Simulation summary

Sr2AgAuCu2Si4 (C222) was studied in r²SCAN, where its conventional cell volume equals 373.5 Å³ and its number of atoms in the cell equals 20.
Within r²SCAN+U, CuTi2MoO6 (Pmma) is found to have a conventional cell volume (Z = 8) of 955.2 Å³ and a volume per atom of 11.94 Å³.
Within BLYP, CsPt2S3 (R-3m) is found to have a conventional cell volume (hexagonal axes) of 1011 Å³ and a number of atoms in the cell of 36.
La2Co2Ga (R-3m) was studied in DFT-LDA, where its conventional cell volume (hexagonal axes) equals 348.1 Å³, its number of formula units Z equals 3 and its volume per atom equals 23.21 Å³.
Within GGA-PBE, Cd2ZnSe3 (I-4m2) is found to have a conventional cell volume of 329.2 Å³, a number of formula units Z of 2 and a volume per atom of 27.43 Å³.
TaMoSi3C5 (R3m) was studied in PET-OMat-S (machine-learned potential), where its conventional cell volume (hexagonal axes, Z = 3) equals 351.4 Å³ and its volume per atom equals 11.71 Å³.
Within EAM (force field), MoPd3 (Pmm2) is found to have a conventional cell volume of 62.35 Å³, a number of formula units Z of 1 and a volume per atom of 15.59 Å³.
Mg3Pt3Ge (R-3m) was studied in r²SCAN, where its conventional cell volume (hexagonal axes, 21 atoms) equals 359.5 Å³.
BiSb3Se3Te3 (R3m) was studied in PBE+D3(BJ), where its conventional cell volume (hexagonal axes, Z = 3) equals 874.9 Å³ and its volume per atom equals 29.16 Å³.
AgAlP2S6 (P-31c) was studied in HSE06+D3, where its conventional cell volume equals 386.2 Å³, its number of formula units Z equals 2 and its volume per atom equals 19.31 Å³.
Within MACE-MPA-0 (machine-learned potential), NbTa5W3 (Imm2) is found to have a conventional cell volume of 314.3 Å³, a number of atoms in the cell of 18 and a volume per atom of 17.46 Å³.
Within GFN1-xTB (tight binding), WSe3 (Pm-3m) is found to have a conventional cell volume of 117.8 Å³, a number of formula units Z of 1 and a volume per atom of 29.46 Å³.
Within optPBE-vdW, Cu3BiS4 (P-43m) is found to have a conventional cell volume (Z = 1) of 169.5 Å³.
Within r²SCAN+U, CuTaO3 (C2/m) is found to have a conventional cell volume of 550.4 Å³ and a number of formula units Z of 8.
NbV2 (Fd-3m) was studied in PET-OMat-S (machine-learned potential), where its conventional cell volume equals 367.0 Å³ and its number of atoms in the cell equals 24.
Within PBE+D3(BJ), Sn3C2Ge (I-4m2) is found to have a conventional cell volume of 237.4 Å³, a number of atoms in the cell of 12 and a volume per atom of 19.79 Å³.
Within r²SCAN+rVV10, CsRb2Au3Sb2 (R-3m) is found to have a conventional cell volume (hexagonal axes) of 794.2 Å³, a number of formula units Z of 3 and a volume per atom of 33.09 Å³.
CaAl2Ge2 (P-3m1) was studied in PET-MAD-S 1.6 (machine-learned potential), where its conventional cell volume (5 atoms) equals 107.8 Å³.
Within HSEsol, CsTbZnSe3 (Cmcm) is found to have a conventional cell volume (24 atoms) of 710.2 Å³.
filled skutterudite PrFe4P12 was studied in vdW-DF2, where its conventional cell volume (34 atoms) equals 528.4 Å³.
NiCd (Fd-3m) was studied in r²SCAN, where its conventional cell volume (Z = 48) equals 1462 Å³ and its volume per atom equals 15.23 Å³.
Within r²SCAN, MgInAlO4 (Imma) is found to have a conventional cell volume of 311.6 Å³ and a number of atoms in the cell of 28.
Within r²SCAN+rVV10, FePb2Sb (C2/m) is found to have a conventional cell volume of 2427 Å³ and a number of formula units Z of 24.
Within GGA-PBEsol, NiAl3 (R-3m) is found to have a conventional cell volume (hexagonal axes) of 170.5 Å³, a number of atoms in the cell of 12 and a volume per atom of 14.21 Å³.
Within PET-MAD-S 1.6+D3(BJ) (machine-learned potential), Zn4Te3Se (R-3m) is found to have a conventional cell volume (hexagonal axes, 48 atoms) of 1259 Å³.
Within EAM (force field), TaCoCuAl (F-43m) is found to have a conventional cell volume (16 atoms) of 223.3 Å³.
Within GGA-PBEsol, cubic perovskite rubidium magnesium fluoride is found to have a conventional cell volume of 66.94 Å³ and a number of formula units Z of 1.
Within r²SCAN+rVV10, Ca2P2S6 (R-3) is found to have a conventional cell volume (hexagonal axes, Z = 3) of 708.3 Å³.
In10Sn6S21 (P1) was studied in r²SCAN, where its conventional cell volume (Z = 2) equals 1714 Å³.
Within optB88-vdW, C5H3I2N (Fmm2) is found to have a conventional cell volume (Z = 4) of 699.4 Å³.
InGaSeTe (P3m1) was studied in r²SCAN+D3(BJ), where its conventional cell volume equals 119.8 Å³ and its number of formula units Z equals 1.
Within SCAN+rVV10, LuCuNiGe2 (I-4m2) is found to have a conventional cell volume of 153.1 Å³ and a number of atoms in the cell of 10.